According to PBEsol, gallium aluminum antimonide (GaAlSb2) (space group Pca2_1) has a volume of the unit cell (16 atoms) of 419.1 Å³ and a volume per atom of 26.19 Å³. At the SCAN+rVV10 level, NbTe2 (space group P63/mmc) shows a volume of the unit cell of 315.7 Å³, a number of formula units Z of 4 and a volume per atom of 26.31 Å³. At the rigid-ion Morse (force field) level, barium magnesium zinc oxide (Ba6MgZnO8) (space group R32) shows a volume of the unit cell (hexagonal axes, 48 atoms) of 908.2 Å³. At the r2SCAN level, samarium thorium cobalt boride (Sm4ThCo2B6) (space group R-3m) shows a volume of the unit cell (hexagonal axes) of 605.3 Å³, a number of formula units Z of 3 and a volume per atom of 15.52 Å³. According to CHGNet 0.3.0 (machine-learned potential), Ag2InSbO5 (space group P4mm) has a volume of the unit cell of 135.5 Å³ and a number of formula units Z of 1. At the PBEsol level, potassium zinc cadmium hydride (K6ZnCdH10) (space group I-42m) shows a volume of the unit cell of 630.5 Å³, a number of formula units Z of 2 and a volume per atom of 17.51 Å³. According to r2SCAN, Sc10CoNi intermetallic (space group P-1) has a volume of the unit cell of 260.5 Å³ and a number of atoms in the cell of 12. At the r2SCAN level, BaPd2In3 intermetallic (space group P6/mmm) shows a volume of the unit cell (6 atoms) of 143.9 Å³.